Computed values

| Formula | Symmetry | Method | Remark | Total spin moment [μB per formula unit] |
|---|---|---|---|---|
| Zr3C | Fddd | DFT (r2SCAN) | - | 0.00 |
| tetragonal Pd$_{3}$Cu$_{4}$Be$_{8}$ | I4/mmm | DFT (r2SCAN) | - | 0.00 |
| orthorhombic Ni$_{3}$Fe | Pmmn | DFT (r2SCAN) | - | 5.01 |
| monoclinic Ti$_{2}$Nb$_{3}$Te$_{4}$ | C2/m | DFT (r2SCAN) | - | 0.00 |
| hexagonal YNb$_{3}$O$_{6}$ | P6$_{3}$22 | hybrid DFT (HSE06) | - | 0.00 |
| cubic lutetium dodecaboride | Fm$\bar{3}$m | DFT (PBE) | - | 0.00 |
| NbCo3NiAg | R3m | DFT (LDA) | another spin order may be lower | 1.67 |
| hexagonal Nb$_{2}$CrFe$_{3}$ | P6$_{3}$/mmc | DFT (r2SCAN) | - | 0.82 |